body-centered cubic radium was studied in r²SCAN, where its bulk elastic modulus equals 8 GPa.

Within r2SCAN+rVV10, Bi<sub>2</sub>La<sub>4</sub>Ni [No. 139] is found to have a bulk elastic modulus of 50 GPa.

MgAs2 [C2/m] was studied in r2SCAN+rVV10, where its bulk elastic modulus equals 41 GPa.

CaLiP [No. 194] was studied in PBEsol+D3, where its bulk elastic modulus equals 54 GPa.